With r2SCAN meta-GGA, we obtain for Ca1 Ga4 Pt2 Y1 [Amm2] a N(EF) of 0.40 per eV per atom.
With r2SCAN meta-GGA, we obtain for Hf1 Pt2 Sn1 [Cmcm] a N(EF) of 0.41 per eV per atom.